First-principles data

Al2SnSi2 (P3)
functional: r2SCAN
total magnetic moment: 0.00 μB per formula unit

HfVFeC (P4mm, tetragonal)
functional: r2SCAN
remark: the magnetic order is undecided
total magnetic moment: 0.66 μB per formula unit

Tl₃Pu₂HfSe₆ (C2/m, monoclinic)
functional: r²SCAN+rVV10
total magnetic moment: 11.00 μB per formula unit

Cd2CuC10N4O8H14Cl4 (P-1)
functional: PBEsol
total magnetic moment: 1.00 μB per formula unit